compound & symmetry & system & theory & remark & result \\
\hline
triclinic C$_{16}$H$_{14}$O$_{7}$ & P$\bar{1}$ & - & r2SCAN+rVV10 & - & electron m* at 6° relative to the a axis 10 m_0 \\
monoclinic Mg$_{5}$CrAs$_{4}$ & C2/m & - & r2SCAN+rVV10 & - & largest atomic magnetic moment 3.62 μ_B; net magnetization 0.00 T; min(E$_{non}$-FM) − E$_{FM}$ -19 meV per magnetic atom \\
monoclinic La$_{2}$MnCd$_{2}$P$_{4}$ & P2$_{1}$/m & - & r2SCAN & - & mean atomic volume 24.1 Å³ per atom \\
rhombohedral Y$_{2}$SiBr$_{2}$ & R$\bar{3}$m & - & r2SCAN+rVV10 shifted to the HSE06 gap & - & ordinary index n$_{o}$ at 589 nm (E ⊥ c) 1.69; real part of the refractive index for E ∥ c at 589 nm 3.16 \\
tetragonal Y$_{2}$Ni$_{3}$PdGe$_{4}$ & P$\bar{4}$m2 & - & r2SCAN & - & maximum ρλ over the transport axes 19.9 ×10⁻¹⁶ Ω m² \\
rhombohedral V$_{8}$Ga$_{4}$BC$_{3}$ & R3m & biaxial ε$_{∥}$ = +1.6%, (0001) plane & v2-sregTM & - & DOS near E$_{F}$ (about ±0.4 eV) 0.559 states/eV per atom \\
Pd6Ag2P & Fm-3m & - & r2SCAN & - & bare Drude plasma energy 4.19 eV; Q$_{LSP}$ (−ε′/ε″) at 633 nm 0.51; α$_{s}$ (opaque sample) 41 %; VLT (10 nm film) 38 %; absorptive part ε$_{2}$ of the interband dielectric function averaged from 800 to 2500 nm 40 \\
orthorhombic Sr$_{2}$Bi$_{2}$O$_{5}$ & Pnma & - & PBE+D3 & - & formation energy from the elements -2.04 eV/atom \\
Pd6PtAu3 & Pbam & - & r2SCAN & - & nearest-neighbour Pd–Pd distance 2.77 Å; shortest Pd–Au distance 2.78 Å; shortest Pd–Pt distance 2.79 Å \\
trigonal BaAg$_{2}$S$_{2}$ & P$\bar{3}$m1 & p-type conduction & r2SCAN + SOC & - & max. power factor/τ (T = 300 K) 19 ×10¹⁰ W/(m K² s); max. power factor/τ (T = 600 K) 53 ×10¹⁰ W/(m K² s); max. power factor/τ (T = 900 K) 80 ×10¹⁰ W/(m K² s) \\
orthorhombic Ba$_{3}$Ca$_{4}$Sn$_{4}$ & Immm & - & r2SCAN & - & bulk modulus B 31 GPa \\
triclinic C$_{13}$H$_{12}$ClNO & P$\bar{1}$ & - & r2SCAN+rVV10 & - & Bader volume averaged over C sites 10.3 Å³; Bader volume averaged over H sites 5.9 Å³; Bader volume averaged over O sites 15.6 Å³; Bader volume averaged over N sites 12.1 Å³; Bader volume averaged over Cl sites 32.1 Å³ \\
tetragonal Sr$_{3}$GeO$_{5}$ & P4/ncc & interstitial Ge ($\mathrm{Ge_{i}}$), growth conditions most conducive to defect formation & r2SCAN with HSE06 band edges & further charges may be stable & charge-state -2 formation energy (E$_{F}$ at the VB maximum) 12.50 eV \\
Co2Si(P2O7)2 & C2/c & - & r2SCAN+U & - & square root of the per-axis mean-square displacement (MSD) of Co at 298 K 0.084 Å; square root of the per-axis mean-square displacement (MSD) of Si at 298 K 0.067 Å; square root of the per-axis mean-square displacement (MSD) of P at 298 K 0.073 Å; square root of the per-axis mean-square displacement (MSD) of O at 298 K 0.098 Å \\
monoclinic Cu$_{2}$HgGeSe$_{2}$S$_{2}$ & C2 & - & r2SCAN & - & average Cu Bader charge 0.49 e; average Hg Bader charge 0.50 e; average Ge Bader charge 1.15 e; average Se Bader charge -0.56 e; average S Bader charge -0.76 e \\
trigonal Cs$_{3}$Bi$_{2}$I$_{6}$Cl$_{3}$ & P$\bar{3}$m1 & - & r2SCAN+rVV10 & - & formation energy from the elements -1.32 eV/atom \\
orthorhombic Pt$_{4}$Zn$_{3}$Au & Fmm2 & - & LDA & doubtful: it includes the strain energy of another functional's geometry & formation energy from the elements -0.29 eV/atom \\
tetragonal CaB$_{2}$C$_{2}$ & I4/mcm & - & r2SCAN & - & phonon thermal conductivity κ$_{ph}$ in the direction where it is highest, from the Boltzmann equation with r2SCAN at 300 K 45.40 W/m·K \\
3C-Ag(110) on monoclinic LaTaO$_{4}$(100) & - & - & r2SCAN+rVV10 & this method failed a lab check: work of separation & interface separation energy 0.907 J/m² \\
cubic AlNb$_{4}$Te$_{4}$Se$_{4}$ & F$\bar{4}$3m & - & r2SCAN+rVV10 & - & N$_{V}$ (300 K) 4e+20 cm⁻³; energy separation to the next valence band of the same spin 0.30 eV; energy distance to the opposite-spin VBM 0.18 eV \\
orthorhombic BTe & Fmm2 & - & r2SCAN & - & strong-absorption edge at α = 10 × 10⁴ cm⁻¹ 3.158 eV; reflectance (589 nm) 27.44 %; index of refraction at 589 nm 3.200; imaginary refractive index (589 nm) 0.000; index of refraction at 193 nm 1.864; imaginary refractive index (193 nm) 2.685 \\
cubic V$_{2}$RuGa & F$\bar{4}$3m & - & r2SCAN & - & Ga 4p orbital occupancy per atom 2.6; normalized first moment of the occupied Ga 4p projected density of states about E$_{F}$ -3.43 eV \\
orthorhombic Ba$_{2}$BiZnS$_{5}$ & Cmc2$_{1}$ & - & r2SCAN+rVV10 & - & formation energy from the elements -1.38 eV/atom \\
tetragonal Rh$_{4}$ZnGe$_{2}$ & P4/mmm & - & r2SCAN & - & bare Drude plasma energy 5.97 eV; lowest plasmon energy 20.35 eV; Q$_{LSP}$ (−ε′/ε″) at 633 nm 0.00; α$_{s}$ (opaque sample) 43 %; VLT (10 nm film) 29 %; hyperbolic bandwidth 0.00 eV \\
orthorhombic Sc$_{2}$Te$_{2}$S & Fddd & - & r2SCAN+rVV10 & - & mean atomic volume 26.4 Å³ per atom \\
orthorhombic CaPd$_{4}$As$_{2}$ & Cmmm & - & r2SCAN & - & perceptual lightness L* 76; a* 3; CIELAB yellow-blue coordinate b* 5; chroma C* 5 \\
triclinic Ga$_{3}$CrTe$_{6}$ & P$\bar{1}$ & - & r2SCAN+rVV10 & - & net spin moment 0.00 μB/atom \\
orthorhombic Cs$_{2}$NaTlSb$_{2}$ & Ibam & - & r2SCAN+rVV10 & - & m*$_{h}$,a 0.32 m_0; hole eff. mass (c direction) 0.81 m_0; hole effective mass along the b axis 3.1 m_0 \\
ZnBeGe2N4 & I-4 & - & r2SCAN & - & V$_{zz}$ at the Zn nucleus -0.13 ×10²¹ V/m²; electric field gradient asymmetry η at the zinc nucleus 0.00; magnitude of the Zn quadrupole coupling constant 0.383 MHz; highest ν$_{NQR}$(Zn) 0.115 MHz; V$_{zz}$ at the Be nucleus 0.11 ×10²¹ V/m²; electric field gradient asymmetry η at the beryllium nucleus 0.00 \\
M-SmTaO$_{4}$ & - & - & r2SCAN & - & elastic constant C$_{46}$ -4.2 GPa \\
monoclinic Na$_{2}$YIO$_{6}$ & P2$_{1}$/c & - & r2SCAN & - & mean atomic volume 12.6 Å³ per atom \\
delafossite CuScO$_{2}$ & R$\bar{3}$m & free carriers (electrons) & HSE06 + SOC & - & max. power factor/τ (T = 300 K) 15 ×10¹⁰ W/(m K² s); max. power factor/τ (T = 600 K) 47 ×10¹⁰ W/(m K² s); max. power factor/τ (T = 900 K) 84 ×10¹⁰ W/(m K² s) \\